Compound	Symmetry	Functional	Remark	Result
W2PSe4Cl3	R3	r²SCAN+rVV10	-	net moment per formula unit 0.00 μB
manganese nitride Mn<sub>2</sub>N<sub>3</sub>	Cmc2<sub>1</sub>	DFT (r2SCAN)	the magnetic order is undecided	total spin moment 0.00 μB per formula unit